MnGa2Si3 (Pbcn) was studied in r2SCAN, where its ρ equals 5.42 g/cm3, its energy relative to competing phases equals 142 meV/atom, its cohesive energy equals 3.79 eV per atom and its density of states at the Fermi level equals 0.31 per eV per atom.
Within r2SCAN, orthorhombic Ti4Ru3Pt (Pmmm) is found to have a ρ of 9.74 g/cm3, an energy relative to competing phases of 67 meV/atom, a cohesive energy of 6.23 eV per atom and a density of states at the Fermi level of 0.81 per eV per atom.
Within r2SCAN, Ni3CuAl5 (R3m) is found to have a ρ of 5.31 g/cm3, an energy relative to competing phases of 32 meV/atom, a cohesive energy of 4.52 eV per atom and a density of states at the Fermi level of 0.34 per eV per atom.
In the lab, As2O3 (phase not stated) shows a density of 3.873 g/cm³ (273 K) and a cohesive energy of 4.16 eV per atom (heats of formation). monoclinic arsenious oxide (Cc) was studied in r2SCAN, where its ρ equals 3.86 g/cm3, its energy relative to competing phases equals -113 meV/atom and its cohesive energy equals 4.11 eV per atom.
Within r2SCAN, cubic Pd6Ag2S (Fm-3m) is found to have a ρ of 10.20 g/cm3, an energy relative to competing phases of -10 meV/atom, a cohesive energy of 3.86 eV per atom and a density of states at the Fermi level of 0.30 per eV per atom.
monoclinic La3AgO5 (P2_1/m) was studied in r2SCAN, where its ρ equals 6.18 g/cm3, its energy relative to competing phases equals 30 meV/atom and its cohesive energy equals 6.29 eV per atom.
Within r2SCAN, Ti37Zr27B20Si16 metallic glass (remark: a learned potential made the glass) is found to have a mass density of 5.109 g/cm3, an average CN of 11.4, a mean bond length of 2.814 angstrom and a formation energy E_f of -0.399 eV per atom.
Within r²SCAN+rVV10, Cu2NiWS6 (P21) is found to have a ρ of 4.64 g/cm3, an energy relative to competing phases of 75 meV/atom and a cohesive energy of 4.46 eV per atom.
Within r²SCAN+U, MnScWO6 (P42nm) is found to have a ρ of 6.20 g/cm3.
Within r²SCAN+rVV10, monoclinic NbPdS3 (C2/m) is found to have a ρ of 4.92 g/cm3, an energy relative to competing phases of 48 meV/atom, a cohesive energy of 4.97 eV per atom and a density of states at the Fermi level of 0.28 per eV per atom.
Within r²SCAN+rVV10, NaBi3O8 (Cmmm) is found to have a ρ of 7.95 g/cm3, an energy relative to competing phases of 105 meV/atom, a cohesive energy of 3.67 eV per atom and a density of states at the Fermi level of 0.03 per eV per atom.
Within r2SCAN, Sr3Ga5 (P63/mmc) is found to have a ρ of 5.12 g/cm3, an energy relative to competing phases of 85 meV/atom, a cohesive energy of 2.94 eV per atom and a density of states at the Fermi level of 0.38 per eV per atom.
Within r²SCAN+rVV10, a-Al2O3-SiO2-La2O3-Y2O3 (molar ratio 29.4:41.3:17.5:11.9) (remark: a learned potential made the glass) is found to have a mass density of 4.101 g/cm3, a Young's modulus (Y) of 90.740 GPa, an average number of nearest neighbors per cation of 5.066, a mean bond length of 2.071 angstrom and a formation energy E_f of -3.397 eV per atom.
Within r2SCAN, Ba2SrC6F5 (P3m1) is found to have a ρ of 4.74 g/cm3, an energy relative to competing phases of 46 meV/atom, a cohesive energy of 6.24 eV per atom and a density of states at the Fermi level of 0.12 per eV per atom.
monoclinic Sb3AlSe2S2Te2 (Cm) was studied in r²SCAN+D3(BJ), where its ρ equals 5.224 g/cm3, its mean nearest-neighbor separation equals 2.603 angstrom, its cell parameter a equals 19.78 angstrom, its lattice parameter b equals 4.002 angstrom, its c lattice constant equals 6.991 angstrom and its conventional unit cell angle β equals 92.42 degrees.
Gd4Mo4O11 (Pbam) was studied in r²SCAN+U, where its ρ equals 7.65 g/cm3 and its energy relative to competing phases equals 112 meV/atom.
Within PBEsol, monoclinic AlNb2MoW2 (C2/m) is found to have a ρ of 11.68 g/cm3, a mean nearest-neighbor separation of 2.722 angstrom, a cell parameter a of 8.788 angstrom, a lattice parameter b of 6.577 angstrom, a c lattice constant of 7.009 angstrom and a conventional unit cell angle β of 108.3 degrees.
orthorhombic Mg4Fe4Co2AlGe6 (Cmm2) was studied in r2SCAN, where its ρ equals 5.47 g/cm3, its energy relative to competing phases equals 160 meV/atom, its cohesive energy equals 3.71 eV per atom and its density of states at the Fermi level equals 0.40 per eV per atom.
Within HSE06, trigonal RbKPb2Sb2 (P3m1) is found to have a ρ of 5.444 g/cm3, a mean nearest-neighbor separation of 3.190 angstrom, a cell parameter a of 4.574 angstrom, a c lattice constant of 13.17 angstrom and an average Sb-site bond length (3 nearest neighbors) of 3.002 angstrom.
Within r2SCAN, monoclinic Y4FeIn (C2/c) is found to have a ρ of 5.24 g/cm3.
Within r²SCAN+rVV10, Bi4O2(SO4)S3 (P-1) is found to have a ρ of 6.20 g/cm3, an energy relative to competing phases of 74 meV/atom and a cohesive energy of 3.91 eV per atom.
Within r2SCAN, tetragonal TaZr2Mo5 (I4/mmm) is found to have a ρ of 10.14 g/cm3, a mean nearest-neighbor separation of 2.789 angstrom, a cell parameter a of 4.573 angstrom, a c lattice constant of 13.20 angstrom and an average Zr-site bond length (8 nearest neighbors) of 2.881 angstrom.
In3Al (R-3m) was studied in r2SCAN (remark: elastically unstable), where its ρ equals 6.44 g/cm3.
tetragonal Sm2CuAl (P4/mmm) was studied in PBEsol, where its ρ equals 7.035 g/cm3, its mean nearest-neighbor separation equals 3.072 angstrom and its average bond length from Cu to its 8 closest atoms equals 3.034 angstrom.
Within r2SCAN, tetragonal Sc4HfTiIn6 (I4/mmm) is found to have a ρ of 7.024 g/cm3, a mean nearest-neighbor separation of 3.105 angstrom, a cell parameter a of 4.431 angstrom, a c lattice constant of 26.38 angstrom, an average bond length from Hf to its 12 closest atoms of 3.098 angstrom and an average bond length from Ti to its 12 closest atoms of 3.098 angstrom.
In the lab, SrO (Fm-3m) shows a density of 4.99 g/cm³ (cubic, single crystal, 300 K). Within vdW-DF-cx, rock-salt SrO (Fm-3m) is found to have a ρ of 5.08 g/cm3 and an energy relative to competing phases of -805 meV/atom.
triclinic tin monocarbide (P-1) was studied in r²SCAN+rVV10, where its ρ equals 5.88 g/cm3, its energy relative to competing phases equals 65 meV/atom, its cohesive energy equals 5.52 eV per atom and its density of states at the Fermi level equals 0.22 per eV per atom.
Experimentally, BiF5 (I4/m) has a density of 5.55 g/cm³ (298 K). Within r²SCAN+rVV10, tetragonal bismuth(V) fluoride (I4/m) is found to have a ρ of 5.98 g/cm3, an energy relative to competing phases of -116 meV/atom and a cohesive energy of 3.10 eV per atom.
Within r2SCAN, trigonal Cu4ZnS5 (P3m1) is found to have a ρ of 4.57 g/cm3, an energy relative to competing phases of 14 meV/atom, a cohesive energy of 3.60 eV per atom and a density of states at the Fermi level of 0.40 per eV per atom.
a-Te41Ge37Sb22 was studied in r²SCAN+rVV10 (remark: a learned potential made the glass), where its mass density equals 5.681 g/cm3, its Young's modulus (Y) equals 30.367 GPa, its average CN equals 3.060, its mean bond length equals 2.722 angstrom and its formation energy E_f equals 0.075 eV per atom.
trigonal K2W6Se3S3 (P-3) was studied in r²SCAN+rVV10, where its ρ equals 8.22 g/cm3, its energy relative to competing phases equals 51 meV/atom and its cohesive energy equals 5.62 eV per atom.
a-SiO2-BaO (molar ratio 66:34) was studied in r²SCAN+rVV10 (remark: a learned potential made the glass), where its mass density equals 3.67 g/cm3.